r²SCAN predicts that NbW15Rh48 (#42) has a magnetic moment per formula unit of 0.00 μB.
AM05 gives Mn2CoIn (#99) (remark: another spin order may be lower) a magnetic moment per formula unit of 5.59 μB.